Computed values

Calculations on C10H12N4O5S (P1) with r²SCAN+rVV10 yield an energy offset between the first and second valence bands of 0.75 eV.
Calculations on BaSiF (R-3m) with r2SCAN yield an energy offset between the first and second valence bands of 1.48 eV.
Calculations on BiPb2CsBr8 (P2/m) with r²SCAN+rVV10 yield an energy offset between the first and second valence bands of 0.33 eV.
With r2SCAN, we obtain for NaCs2PO4 (P21/m) an energy offset between the first and second valence bands of 0.00 eV.
Calculations on SnTiGeO6 (P-31c) with r2SCAN yield an energy offset between the first and second valence bands of 0.02 eV.
Calculations on RaSr2OsO6(O2) (P2/m) with r2SCAN yield an energy offset between the first and second valence bands of 0.05 eV.
Calculations on Si2C3H6Cl4 (P-1) with r²SCAN+rVV10 yield an energy offset between the first and second valence bands of 0.73 eV.
Calculations on K2CdTe2O6 (R-3m) with r2SCAN yield an energy offset between the first and second valence bands of 0.08 eV.
With r²SCAN+rVV10, we obtain for C12H8P8 (P-1) an energy offset between the first and second valence bands of 0.00 eV.
Calculations on NaLiMgSe2 (P3m1) with r2SCAN yield an energy offset between the first and second valence bands of 0.00 eV.
Calculations on GaNaH4 (Cmcm) with r2SCAN yield an energy offset between the first and second valence bands of 0.00 eV.
With r2SCAN, we obtain for SrPrIO6 (P-31c) an energy offset between the first and second valence bands of 0.00 eV.